First-principles data

Calculations on Sc₂Ti₂O₇ (Fd3̄m, no. 227) with CHGNet 0.3.0 (machine-learned potential) yield a conventional cell volume (88 atoms) of 961.4 Å³.

With r²SCAN, we obtain for scheelite-type potassium pertechnetate a unit-cell volume of 403.9 Å³, a number of atoms in the cell of 24 and a volume per atom of 16.83 Å³.

Calculations on Mg3Sb2 (P-3m1) with SevenNet-0+D3(BJ) (machine-learned potential) yield a volume of the unit cell of 126.5 Å³ and a number of formula units Z of 1.

Calculations on Fe7NiN2 (I4/mmm) with GGA-PBEsol (remark: doubtful: two programs disagree under PBEsol) yield a cell volume of 203.8 Å³, a number of formula units Z of 2 and a volume per atom of 10.19 Å³.